Computed values

* CaTiO3 [Imma]: r2SCAN size of the Ti NMR quadrupolar coupling C_Q 3.83 MHz, max. NQR freq. (Ti) 0.763 MHz